DFT results

[PBEsol] orthorhombic C2N2S (space group Cmce): electron band mass = 1.49 mₑ
[r2SCAN+rVV10] Ca5In2Sb6 (space group Pbam): distance to the convex hull = 0.0 meV atom⁻¹, cohesive energy per atom = 3.48 eV/atom, density = 4.91 g cm⁻³, formation energy E_f calculated with spin–orbit coupling (SOC) = -0.937 eV/atom; vs experimental value: density = 4.87 g/cm³ (orthorhombic, X-ray density)
[r²SCAN] tetragonal CuAmOTe (space group P4/nmm): absolute value of eQV_zz/h at the oxygen nucleus = 0.585 MHz, highest NQR transition frequency for O = 0.175 MHz, electric field gradient (EFG) Vzz at tellurium nuclei = 0.45 ×10²¹ V/m², asymmetry parameter of the electric field gradient at Te = 0.00
[r²SCAN] PtCu2Zn (space group P4/mmm): absolute value of eQV_zz/h at the zinc nucleus = 12.7 MHz, highest NQR transition frequency for Zn = 3.82 MHz
[r2SCAN+rVV10 shifted to the HSE06 gap] rhombohedral K4Ce3PuSe8 (space group R-3m): theoretical optical absorption onset relative to Eg = 0.00 eV, direct optical absorption onset E_onset at 10 μm⁻¹ = 4.59 eV, α_dir(589 nm) = 0.00 per μm, η_max of an ideal 0.5 μm thick solar cell (direct transitions only) = 3.7 %
[rev-vdW-DF2] triclinic C2H8ClNOGe (space group P-1): theoretical E_gap = 3.80 eV
[r²SCAN] orthorhombic NbMnB2 (space group Pnma): occupation n_4d per Nb atom = 4.1, occupied Nb 4d band centre relative to EF = -3.43 eV, occupation n_3d per Mn atom = 5.8, occupied Mn 3d band centre relative to EF = -2.35 eV, occupation n_2p per B atom = 2.6, occupied B 2p band centre relative to EF = -4.69 eV
[PET-MAD-S 1.6 (machine-learned potential)] monoclinic Pb5SnS6 (space group P2/m), at 1.5 GPa: cell volume per atom = 25.8 Å³ per atom
[r²SCAN] monoclinic AgV4S8 (space group C2/m): net magnetization = 0.00 μB/atom
[HSE06] monoclinic TeO2 (space group C2/c), O vacancy: E(2+/0) - E_VBM = 1.62 eV, E_CBM - E(2+/0) = 2.15 eV, E(0/2−) - E_VBM = 3.20 eV, E_CBM - E(0/2−) = 0.57 eV
[r²SCAN] CuSb2S4 (space group Fd-3m): interband part of Im ε(ω) at a photon energy of 0.5 eV = 15, interband part of Im ε(ω) at a photon energy of 0.75 eV = 9.2, interband part of Im ε(ω) at a photon energy of 1 eV = 4.7, interband part of Im ε(ω) at a photon energy of 1.25 eV = 2.9, interband part of Im ε(ω) at a photon energy of 1.5 eV = 2.7, interband part of Im ε(ω) at a photon energy of 2 eV = 5.5
[PBEsol] rhombohedral CsSbSTe (space group R3m): Debye temperature derived from elastic moduli = 189.5 K
[r²SCAN] AgB3O5 (space group Pna21): closest B–O contact distance = 1.35 angstrom, closest Ag–O contact distance = 2.39 angstrom
[HSE06] ZrMo2N3 (space group P63/mcm), neutral Mo vacancy, 36-atom cell, from the pure elements (remark: doubtful: it includes the strain energy of another functional's geometry): formation energy E_f = 1.04 eV
[r²SCAN] trigonal Mg3Sb2, +1.5% uniaxial strain along [0001]: a = 4.556 angstrom, unit-cell edge length c = 7.353 angstrom, density = 3.976 g cm⁻³, ⟨dNN⟩ = 2.881 angstrom, d_min(Sb–first shell) = 2.821 angstrom, distance from antimony to the furthest atom in its first coordination sphere = 3.124 angstrom; vs experimental value: unstrained Mg3Sb2 (P-3m1): density = 3.99 g/cm³; unstrained Mg3Sb2 (α, hP5, P-3m1): a = 4.58 Å
[HSE06] double perovskite Ba2MgWO6 (space group Fm-3m), Pr-on-Ba substitution (remark: further charges may be stable; 4f levels left out): E(+/0) - E_VBM = 3.81 eV, E_CBM - E(+/0) = 0.51 eV